Simulation summary

* Ba2SrAl2As4 [C2/m, No. 12]: r2SCAN+rVV10 Ba RMS displacement per axis at 298 K 0.110 Å, Sr RMS displacement per axis at 298 K 0.097 Å, Al RMS displacement per axis at 298 K 0.097 Å, As RMS displacement per axis at 298 K 0.095 Å
* Y2NiCoO6 [P21/c]: r2SCAN+U Y RMS displacement per axis at 298 K 0.066 Å, Ni RMS displacement per axis at 298 K 0.061 Å, Co RMS displacement per axis at 298 K 0.054 Å, O RMS displacement per axis at 298 K 0.074 Å
* K2SnO2 [P212121]: DFT-r2SCAN K RMS displacement per axis at 298 K 0.144 Å, Sn RMS displacement per axis at 298 K 0.109 Å, O RMS displacement per axis at 298 K 0.127 Å
* Al3CrS6 [R3, No. 146]: DFT-r2SCAN Al RMS displacement per axis at 298 K 0.084 Å, Cr RMS displacement per axis at 298 K 0.072 Å, S RMS displacement per axis at 298 K 0.077 Å
* CaSmCuO3Cl [P4/nmm, No. 129]: DFT-r2SCAN Ca RMS displacement per axis at 298 K 0.093 Å, Sm RMS displacement per axis at 298 K 0.077 Å, Cu RMS displacement per axis at 298 K 0.073 Å, O RMS displacement per axis at 298 K 0.094 Å, Cl RMS displacement per axis at 298 K 0.112 Å
* Sr5P4 [Cmce, No. 64]: r2SCAN+rVV10 Sr RMS displacement per axis at 298 K 0.102 Å, P RMS displacement per axis at 298 K 0.099 Å
* perovskite TbScO3: DFT-r2SCAN Tb RMS displacement per axis at 298 K 0.071 Å, Sc RMS displacement per axis at 298 K 0.062 Å, O RMS displacement per axis at 298 K 0.081 Å
* Cs2NaBi [P63/mmc, No. 194]: r2SCAN+rVV10 Cs RMS displacement per axis at 298 K 0.180 Å, Na RMS displacement per axis at 298 K 0.191 Å, Bi RMS displacement per axis at 298 K 0.150 Å